Calculated properties

1. Ba3Ca4Ag4 in Immm: r2SCAN (remark: metallic, and in good metals electrons carry most of the heat) K/G 2.87, longitudinal wave velocity 2.81 km/s, transverse elastic wave velocity vt 1.37 km/s, vm 1.54 km/s, T_Debye 140 K, minimal lattice thermal conductivity (k_min) 0.29 W m-1 K-1
2. Ca2Zn3Al in P63/mmc: r2SCAN (remark: metallic, and in good metals electrons carry most of the heat) K/G 1.28, longitudinal wave velocity 5.22 km/s, transverse elastic wave velocity vt 3.23 km/s, vm 3.56 km/s, T_Debye 391 K, minimal lattice thermal conductivity (k_min) 0.89 W m-1 K-1
3. Au2(SeO3)2(SeO4) in Cmc2_1, No. 36: r²SCAN+rVV10 K/G 2.08, longitudinal wave velocity 3.42 km/s, transverse elastic wave velocity vt 1.85 km/s, vm 2.07 km/s, T_Debye 252 K, minimal lattice thermal conductivity (k_min) 0.67 W m-1 K-1
4. La6AsP4 in Cmcm, No. 63: r²SCAN+rVV10 (remark: metallic, and in good metals electrons carry most of the heat) K/G 1.98, longitudinal wave velocity 4.52 km/s, transverse elastic wave velocity vt 2.48 km/s, vm 2.77 km/s, T_Debye 268 K, minimal lattice thermal conductivity (k_min) 0.56 W m-1 K-1
5. Sc4CoRh2Pd in R-3m, No. 166: r2SCAN (remark: metallic, and in good metals electrons carry most of the heat) K/G 2.28, longitudinal wave velocity 5.43 km/s, transverse elastic wave velocity vt 2.86 km/s, vm 3.19 km/s, T_Debye 372 K, minimal lattice thermal conductivity (k_min) 0.95 W m-1 K-1
6. Sr4MgZn2 in R-3m: r2SCAN (remark: metallic, and in good metals electrons carry most of the heat) K/G 2.04, longitudinal wave velocity 3.11 km/s, transverse elastic wave velocity vt 1.69 km/s, vm 1.89 km/s, T_Debye 171 K, minimal lattice thermal conductivity (k_min) 0.33 W m-1 K-1
7. BaBiVO5 in P-1, No. 2: r2SCAN K/G 1.45, longitudinal wave velocity 3.28 km/s, transverse elastic wave velocity vt 1.97 km/s, vm 2.18 km/s, T_Debye 251 K, minimal lattice thermal conductivity (k_min) 0.60 W m-1 K-1
8. Sc5Mg4Hf in P4/mmm, No. 123: r2SCAN (remark: metallic, and in good metals electrons carry most of the heat) K/G 1.80, longitudinal wave velocity 5.18 km/s, transverse elastic wave velocity vt 2.92 km/s, vm 3.25 km/s, T_Debye 338 K, minimal lattice thermal conductivity (k_min) 0.75 W m-1 K-1
9. Pd2CuSn4 in R-3m, No. 166: r2SCAN (remark: metallic, and in good metals electrons carry most of the heat) K/G 3.04, longitudinal wave velocity 3.94 km/s, transverse elastic wave velocity vt 1.88 km/s, vm 2.12 km/s, T_Debye 230 K, minimal lattice thermal conductivity (k_min) 0.57 W m-1 K-1
10. Sc4CuAgGa2 in R-3m: r2SCAN (remark: metallic, and in good metals electrons carry most of the heat) K/G 1.88, longitudinal wave velocity 5.31 km/s, transverse elastic wave velocity vt 2.96 km/s, vm 3.30 km/s, T_Debye 370 K, minimal lattice thermal conductivity (k_min) 0.89 W m-1 K-1
11. Ba3Hf2ZrO9 in P-3m1, No. 164: r2SCAN K/G 1.59, longitudinal wave velocity 6.40 km/s, transverse elastic wave velocity vt 3.75 km/s, vm 4.15 km/s, T_Debye 505 K, minimal lattice thermal conductivity (k_min) 1.3 W m-1 K-1
12. In4Sn5 in C2/m, No. 12: r2SCAN (remark: metallic, and in good metals electrons carry most of the heat) K/G 2.46, longitudinal wave velocity 3.18 km/s, transverse elastic wave velocity vt 1.63 km/s, vm 1.83 km/s, T_Debye 181 K, minimal lattice thermal conductivity (k_min) 0.40 W m-1 K-1
13. Co5Ni4Ir in P1, No. 1: r2SCAN (remark: metallic, and in good metals electrons carry most of the heat) K/G 2.48, longitudinal wave velocity 5.73 km/s, transverse elastic wave velocity vt 2.93 km/s, vm 3.29 km/s, T_Debye 439 K, minimal lattice thermal conductivity (k_min) 1.3 W m-1 K-1
14. Ni5Cu6 in C2/m, No. 12: r2SCAN (remark: metallic, and in good metals electrons carry most of the heat) K/G 2.48, longitudinal wave velocity 5.55 km/s, transverse elastic wave velocity vt 2.84 km/s, vm 3.18 km/s, T_Debye 426 K, minimal lattice thermal conductivity (k_min) 1.3 W m-1 K-1
15. TiNiPdGa in F-43m, No. 216: r2SCAN (remark: metallic, and in good metals electrons carry most of the heat) K/G 6.23, longitudinal wave velocity 5.01 km/s, transverse elastic wave velocity vt 1.82 km/s, vm 2.07 km/s, T_Debye 257 K, minimal lattice thermal conductivity (k_min) 0.84 W m-1 K-1
16. SmNiIn in P-62m, No. 189: r2SCAN (remark: metallic, and in good metals electrons carry most of the heat) K/G 2.98, longitudinal wave velocity 3.85 km/s, transverse elastic wave velocity vt 1.85 km/s, vm 2.08 km/s, T_Debye 225 K, minimal lattice thermal conductivity (k_min) 0.56 W m-1 K-1
17. PtBr2 in R-3m, No. 166: r²SCAN+rVV10 K/G 2.65, longitudinal wave velocity 1.84 km/s, transverse elastic wave velocity vt 0.92 km/s, vm 1.03 km/s, T_Debye 103 K, minimal lattice thermal conductivity (k_min) 0.23 W m-1 K-1
18. Nb2MnFe in Fm-3m, No. 225: r2SCAN (remark: metallic, and in good metals electrons carry most of the heat) K/G 2.72, longitudinal wave velocity 6.02 km/s, transverse elastic wave velocity vt 2.99 km/s, vm 3.36 km/s, T_Debye 411 K, minimal lattice thermal conductivity (k_min) 1.1 W m-1 K-1
19. Ti4CrBi2 in I4/mcm, No. 140: r2SCAN (remark: metallic, and in good metals electrons carry most of the heat) K/G 1.47, longitudinal wave velocity 4.20 km/s, transverse elastic wave velocity vt 2.51 km/s, vm 2.77 km/s, T_Debye 303 K, minimal lattice thermal conductivity (k_min) 0.69 W m-1 K-1
20. C13H23N3O3 in P1, No. 1: r²SCAN+rVV10 K/G 2.61, longitudinal wave velocity 3.87 km/s, transverse elastic wave velocity vt 1.95 km/s, vm 2.19 km/s, T_Debye 323 K, minimal lattice thermal conductivity (k_min) 1.1 W m-1 K-1
21. Mg2AgAl2 in C2/m, No. 12: r2SCAN (remark: metallic, and in good metals electrons carry most of the heat) K/G 2.71, longitudinal wave velocity 5.04 km/s, transverse elastic wave velocity vt 2.51 km/s, vm 2.81 km/s, T_Debye 317 K, minimal lattice thermal conductivity (k_min) 0.80 W m-1 K-1
22. K2ReF8 in Pnma, No. 62: r2SCAN K/G 2.04, longitudinal wave velocity 3.20 km/s, transverse elastic wave velocity vt 1.74 km/s, vm 1.94 km/s, T_Debye 238 K, minimal lattice thermal conductivity (k_min) 0.63 W m-1 K-1
23. SrAgP2O7 in P2_1/c, No. 14: r2SCAN K/G 2.06, longitudinal wave velocity 4.97 km/s, transverse elastic wave velocity vt 2.70 km/s, vm 3.01 km/s, T_Debye 378 K, minimal lattice thermal conductivity (k_min) 1.0 W m-1 K-1
24. La3NiSi3 in Imm2: r2SCAN (remark: metallic, and in good metals electrons carry most of the heat) K/G 2.07, longitudinal wave velocity 4.53 km/s, transverse elastic wave velocity vt 2.45 km/s, vm 2.74 km/s, T_Debye 284 K, minimal lattice thermal conductivity (k_min) 0.64 W m-1 K-1
25. Sr5Ni2Bi in I4/mcm: r2SCAN (remark: metallic, and in good metals electrons carry most of the heat) K/G 2.08, longitudinal wave velocity 3.12 km/s, transverse elastic wave velocity vt 1.69 km/s, vm 1.88 km/s, T_Debye 174 K, minimal lattice thermal conductivity (k_min) 0.35 W m-1 K-1
26. AgAlSeS in I2_12_12_1, No. 24: r2SCAN K/G 3.53, longitudinal wave velocity 4.39 km/s, transverse elastic wave velocity vt 1.99 km/s, vm 2.25 km/s, T_Debye 236 K, minimal lattice thermal conductivity (k_min) 0.58 W m-1 K-1
27. α-NaHg: r2SCAN (remark: metallic, and in good metals electrons carry most of the heat) K/G 2.61, longitudinal wave velocity 2.08 km/s, transverse elastic wave velocity vt 1.05 km/s, vm 1.17 km/s, T_Debye 119 K, minimal lattice thermal conductivity (k_min) 0.27 W m-1 K-1
28. Sr6Co(CN2)2N3 in P2_12_12, No. 18: r2SCAN K/G 2.23, longitudinal wave velocity 4.87 km/s, transverse elastic wave velocity vt 2.58 km/s, vm 2.89 km/s, T_Debye 332 K, minimal lattice thermal conductivity (k_min) 0.83 W m-1 K-1
29. TlAsF6 in R-3, No. 148: r2SCAN K/G 2.50, longitudinal wave velocity 2.40 km/s, transverse elastic wave velocity vt 1.22 km/s, vm 1.37 km/s, T_Debye 165 K, minimal lattice thermal conductivity (k_min) 0.44 W m-1 K-1
30. SrCu7O12 in Im-3, No. 204: r2SCAN (remark: metallic, and in good metals electrons carry most of the heat) K/G 2.48, longitudinal wave velocity 6.87 km/s, transverse elastic wave velocity vt 3.52 km/s, vm 3.94 km/s, T_Debye 553 K, minimal lattice thermal conductivity (k_min) 1.7 W m-1 K-1
31. La3Ir2PtSn3 in P-62m: r2SCAN (remark: metallic, and in good metals electrons carry most of the heat) K/G 2.29, longitudinal wave velocity 4.01 km/s, transverse elastic wave velocity vt 2.11 km/s, vm 2.35 km/s, T_Debye 245 K, minimal lattice thermal conductivity (k_min) 0.56 W m-1 K-1
32. TaNbW4 in C2/m: r2SCAN (remark: metallic, and in good metals electrons carry most of the heat) K/G 2.18, longitudinal wave velocity 5.10 km/s, transverse elastic wave velocity vt 2.72 km/s, vm 3.04 km/s, T_Debye 355 K, minimal lattice thermal conductivity (k_min) 0.90 W m-1 K-1